Simulation summary

Q: What does r²SCAN+D4 give for the (210) surface of orthorhombic Y3ZnC3 in Pmma?
A: The surface energy per unit area is 1.14 J/m^2.

Q: What does DFT-r2SCAN give for the (10-12) surface of SrY2Se3 in P-3m1?
A: The surface energy per unit area is 0.51 J/m^2.

Task: estimate the DFT-r2SCAN result for the (101) surface of orthorhombic Tl2Sb2O(PO4)2 in P2_12_12 (remark: perhaps lowered by a distortion).
Answer: surface energy per unit area 0.19 J/m^2

Task: estimate the DFT-HSE06 result for the (110) surface of fluorite protactinium dioxide (film 5.7 angstroms in thickness) (remark: doubtful: it includes the strain energy of another functional's geometry).
Answer: surface energy per unit area 1.44 J/m^2

Task: estimate the PET-OMat-S (machine-learned potential) result for the (10-11) surface of Ir2Ni3 in R-3m (4.5 Å film).
Answer: surface energy per unit area 2.39 J/m^2

Q: What does DFT-r2SCAN give for the (100) surface of cubic Mn3InC in Pm-3m?
A: The surface energy per unit area is 1.39 J/m^2.

Task: estimate the DFT-r2SCAN result for the (013) surface of ScIrCu in Imma.
Answer: surface energy per unit area 1.92 J/m^2

Q: What does r²SCAN+rVV10 give for the (201) surface of monoclinic Cu3Ga3Te4Se2 in C2?
A: The surface energy per unit area is 0.57 J/m^2.

Task: estimate the DFT-r2SCAN result for the (10-11) surface of TiV2Pd9 in P-3m1.
Answer: surface energy per unit area 1.87 J/m^2

Task: estimate the DFT-r2SCAN result for the (10-11) surface of hexagonal Er3Co2Ga4 in P-6.
Answer: surface energy per unit area 1.49 J/m^2

Task: estimate the DFT-r2SCAN result for the (001) surface of kravtsovite (PdAg2S) (a half-occupied layer of Pd termination above Ag2S).
Answer: surface energy per unit area 0.84 J/m^2

Task: estimate the DFT-r2SCAN result for the (100) surface of triclinic Al23VTe12S24 in P1.
Answer: surface energy per unit area 0.54 J/m^2

Q: What does DFT-r2SCAN give for the (131) surface of orthorhombic BiScO4 in Cmmm?
A: The surface energy per unit area is 0.86 J/m^2.

Task: estimate the DFT-r2SCAN result for the (211) surface of Ce4Rh12Si in Im-3m.
Answer: surface energy per unit area 1.78 J/m^2

Q: What does DFT-r2SCAN give for the (2-1-16) surface of rhombohedral LaInO3 (lanthanum indate) in R-3?
A: The surface energy per unit area is 1.02 J/m^2.

Task: estimate the r²SCAN+rVV10 result for the (001) surface of orthorhombic ordered InTe0.5S2.5 in Pnma (remark: perhaps lowered by a distortion).
Answer: surface energy per unit area 0.38 J/m^2